{"compound": "glassy W₀.₅₇Mo₀.₁₂B₀.₃₁", "method": "r²SCAN", "remark": "a learned potential made the glass", "electronic density of states at the Fermi energy [per eV per atom]": 0.46, "γ_bare [×10⁻⁴ k_B/K per atom]": 1.3}
{"compound": "amorphous Al90La10", "method": "r²SCAN", "remark": "a learned potential made the glass", "electronic density of states at the Fermi energy [per eV per atom]": 0.41, "γ_bare [×10⁻⁴ k_B/K per atom]": 1.18}
{"compound": "glassy Ta–Cu (50 at.% Ta and 50 at.% Cu)", "method": "r²SCAN", "remark": "a learned potential made the glass; some cells are partly ordered", "electronic density of states at the Fermi energy [per eV per atom]": 0.66, "γ_bare [×10⁻⁴ k_B/K per atom]": 1.8}
{"compound": "glassy Zr₀.₆₉W₀.₁₉B₀.₀₇P₀.₀₅", "method": "r²SCAN", "remark": "a learned potential made the glass", "electronic density of states at the Fermi energy [per eV per atom]": 0.91, "γ_bare [×10⁻⁴ k_B/K per atom]": 2.5}